| Compound | Space group | Case | Method | Remark | Result |
|---|---|---|---|---|---|
| Au4 Lu1 | I4/m | - | DFT (r2SCAN) | - | Drude plasma frequency 5.3 eV; root-mean-square Fermi velocity 0.86 ×10⁶ m/s; total DOS at the Fermi level (both spins) 0.27 per eV per atom; electron-phonon interaction constant λ_el-ph 0.26; electron-phonon coupling parameter for transport 0.26; phonon energy at which the cumulative transport electron-phonon coupling reaches half its total 8.5 meV |
| Rh3 S4 | Fd-3m | - | DFT (r2SCAN) | - | nearest-neighbour Rh–S distance 2.27 Å |
| Co4 Si4 Zr3 | Immm | - | DFT (r2SCAN) | - | DOS within ~0.4 eV of E_F 0.653 states/eV per atom |
| B2 Ir5 Sc2 Si1 | P4/mbm | - | DFT (r2SCAN) | - | interband part of Im ε(ω) at a photon energy of 0.5 eV 25; interband part of Im ε(ω) at a photon energy of 0.75 eV 24; interband part of Im ε(ω) at a photon energy of 1 eV 18; interband part of Im ε(ω) at a photon energy of 1.25 eV 12; interband part of Im ε(ω) at a photon energy of 1.5 eV 15; interband part of Im ε(ω) at a photon energy of 2 eV 15 |
| C-type Y₂O₃ | - | calcium-hydrogen pair (Ca_Y–Hᵢ) | DFT (r2SCAN) | - | (0/2−) charge transition level above the VBM 3.04 eV |
| Fe4 Ir1 Ti1 | F-43m | - | hybrid DFT (HSE06) | doubtful: it includes the strain energy of another functional's geometry | E_form -0.1 eV/atom |
| Ag1 Er1 Ge1 | P-62m | - | hybrid DFT (HSE06) | - | undoped conductivity σ along lattice vector a divided by scattering time τ at 300 K 16 ×10¹⁸ per Ω m s; undoped conductivity σ along lattice vector a divided by scattering time τ at 600 K 18 ×10¹⁸ per Ω m s; undoped conductivity σ along lattice vector a divided by scattering time τ at 900 K 22 ×10¹⁸ per Ω m s; c-axis electrical conductivity per relaxation time σ/τ of the undoped material at 300 K 78 ×10¹⁸ per Ω m s; c-axis electrical conductivity per relaxation time σ/τ of the undoped material at 600 K 82 ×10¹⁸ per Ω m s; c-axis electrical conductivity per relaxation time σ/τ of the undoped material at 900 K 89 ×10¹⁸ per Ω m s |
| C2 F1 Y4 | Imma | - | DFT (r2SCAN) | - | modulus of rigidity 51.5 GPa; modulus of elasticity in tension 128 GPa; Poisson's coefficient ν 0.24; mass density 4.98 g/cm3; K 83.5 GPa; Ranganathan–Ostoja-Starzewski anisotropy index 0.45 |
| GeSc4STe6 | P-3m1 | - | hybrid DFT (HSE06) | - | calculated energy gap 0.6 eV |
| Ta4WMo5 | P4/mmm | - | DFT (r2SCAN) | - | modulus of rigidity 97.5 GPa; modulus of elasticity in tension 259 GPa; Poisson's coefficient ν 0.33; mass density 14 g/cm3; K 252 GPa; Ranganathan–Ostoja-Starzewski anisotropy index 0.36 |
| Ag4 As1 Ba2 Ca2 P3 | Cm | - | hybrid DFT (HSE06) | doubtful: it includes the strain energy of another functional's geometry | BaCaAg₂As₂–BaCaAg₂P₂ mixing energy (P-3m1 endmembers as reference) 2.191 meV/atom |
| In3 Ir2 Ti1 Zr2 | Amm2 | - | DFT (r2SCAN) | - | average Bader volume per Zr atom 14.0 Å³; average Bader volume per Ti atom 10.8 Å³; average Bader volume per Ir atom 24.1 Å³; average Bader volume per In atom 22.6 Å³ |
| Mg3 N4 W1 | Pmn2₁ | T/K = 600 | DFT (r2SCAN) | - | lattice thermal conductivity along the a axis 17 W/(m·K); lattice thermal conductivity along [010] 14 W/(m·K); κ_ph ∥ c 19 W/(m·K) |
| Au1 Co3 Sb12 | R-3 | - | r2SCAN+rVV10 | - | net magnetic moment μ 0.1 Bohr magnetons per atom |
| Mg1 O6 Pb2 Re1 | Fm-3m | - | DFT (r2SCAN) | - | V_zz(Pb) 0.00 ×10²¹ V/m²; V_zz(Mg) 0.00 ×10²¹ V/m²; V_zz(Re) 0.00 ×10²¹ V/m²; V_zz(O) 0.89 ×10²¹ V/m²; EFG asymmetry parameter η at the O site 0.00; O quadrupolar coupling magnitude 0.548 MHz |
| In2 La3 Mg3 Pt1 | P-62m | - | DFT (r2SCAN) | - | L* 81; a* value -4; yellowness (b*) 5; chroma in the CIE L*a*b* colour space 6 |
| F15 Hf3 In1 | R-3c | T/K = 300 | DFT (r2SCAN) | - | κ_L along a in a single 100 nm grain 2.3 W/(m·K); lattice thermal conductivity along the b axis within a single 100 nm grain 2.3 W/(m·K); phonon thermal conductivity in the c direction inside one 100 nm grain 2.9 W/(m·K) |
| C15 Co16 Ge1 O48 | R32 | - | r2SCAN+U | - | bulk modulus K 131 GPa |
| GeSb₂Te₄(0001) [R-3m]/CdSe(10-10) [P6₃mc] stack | - | - | r2SCAN+rVV10 | - | ideal work of separation (W_sep) 0.352 J m-2; minimum interfacial distance 3.16 Å; potential step due to the interface dipole -0.689 eV |
| Cr30 P19 Zr2 | P-6 | - | DFT (r2SCAN) | - | nearest-neighbour Cr–P distance 2.30 Å; nearest-neighbour Zr–P distance 2.76 Å |
| N2 O1 Zr2 | P1 | - | r2SCAN shifted to the HSE06 gap | - | refractive index at 43° from [001] at a wavelength of 589 nm 2.67; n (λ = 589 nm, E at 36° to b) 2.70; refractive index at 589 nm in a direction 46° from the a axis 2.72 |
| Co1 Cr1 O6 Sb1 | P4₂nm | - | r2SCAN+U | - | E_above_hull 54 meV/atom; mass density 6.08 g/cm3; E_form (SOC) -1.636 eV/atom |
| Cu12 Ga3 Ge1 | P4/mmm | - | DFT (r2SCAN) | - | interband part of Im ε(ω) at a photon energy of 0.5 eV 52; interband part of Im ε(ω) at a photon energy of 0.75 eV 35; interband part of Im ε(ω) at a photon energy of 1 eV 15; interband part of Im ε(ω) at a photon energy of 1.25 eV 12; interband part of Im ε(ω) at a photon energy of 1.5 eV 11; interband part of Im ε(ω) at a photon energy of 2 eV 10 |
| Pb6STe5 | C2/m | - | DFT (r2SCAN) | doubtful | hole effective mass m_h* harmonically averaged over directions 0.138 mₑ |